First-principles data

When Pd5InP in P4/mmm is calculated with DFT-PBE, the cell volume V is 111.3 Å³, the number of atoms in the cell is 7 and the volume per atom is 15.90 Å³.
When Ag2Ni4MnFePd2P6O24 in C2 is calculated with r2SCAN+U, the cell volume V is 892.8 Å³, the number of atoms in the cell is 80 and the volume per atom is 11.16 Å³.
We ran DFT (r2SCAN) on Pt4Ni3Al in I4/mmm and found that its cell volume V (Z = 2) is 213.4 Å³.
When alpha-V2O5 in Pmmn is calculated with PET-OMAD-S+D3(BJ) (machine-learned potential) (remark: doubtful: it relaxed to a cell whose proportions differ from the given one's by over 8%), the cell volume V is 170.0 Å³, the number of formula units Z is 2 and the volume per atom is 12.14 Å³.